Cr₂ScBiO₆ (#146) by r2SCAN+U and HSE06 => ε(0) 23.1
Ga₂Mg₂SrN₄ (#83) by DFT-r2SCAN => ε(0) 17.9
ordered KBaAs₀.₂₅P₀.₇₅ (#215) by DFT-r2SCAN => ε(0) 9.8
ScGeTaO₆ (#102) by DFT-r2SCAN => ε(0) 23.8
Mg₆Sr₂BaN₆ (#162) by DFT-PBEsol => ε(0) 21.3
Ge₂N₂O (#36) by DFT-PBEsol => ε(0) 7.6
ordered SrS₀.₂₅Se₀.₇₅ (#166) by r2SCAN+D3(BJ) => ε(0) 10.2
Ba2ZnSb2 (Ibam) by r2SCAN and r2SCAN+rVV10 => ε(0) 18.6